Simulation summary

r2SCAN gives ordered Mg$_{0.5}$Cd$_{0.5}$Te$_{0.5}$Se$_{0.5}$ (P4mm, No. 99) (SL with (m, n) = (4, 4)) a density of states within about 0.4 eV of the Fermi level of 0.134 states/eV per atom.